* orthorhombic Zn$_2$MgLa$_2$ (No. 65): r2SCAN magnetization M 0.22 μB/atom
* YZr2TaO8 (P2/c): r2SCAN magnetization M 0.00 μB/atom